crystal & space group & theory & remark & result \\
\hline
K₂TeBr₄I₂ & C2/m, no. 12 & PET-OMAD-S+D3(BJ) (machine-learned potential) & - & lowest optical phonon at the zone centre (negative if imaginary) 34.87 cm⁻¹ \\
Cs₂PbCo₃F₁₂ & P-1, no. 2 & r2SCAN+U & - & mean Bader basin volume (Cs) 36.1 Å³; mean Bader basin volume (Pb) 20.6 Å³; mean Bader basin volume (Co) 7.9 Å³; mean Bader basin volume (F) 14.7 Å³ \\
AgAuSe₄ & P2/c, no. 13 & r²SCAN & without LO-TO splitting & highest zone-center phonon 245 cm⁻¹ \\
RbTlRhF6 & P312 & r2SCAN shifted to the HSE06 gap & - & computed onset above band gap 0.13 eV; onset of direct absorption at 10 per μm 0.93 eV \\